First-principles data

Crystal  Symmetry  Theory  Result
Ag18In8GaAl9O36  P-3m1  r²SCANh  unit-cell volume 906.5 Å³; number of formula units Z 1
PbSiGe2  Pmm2  LAK  cell volume V 111.2 Å³; number of atoms in the cell 4; volume per atom 27.81 Å³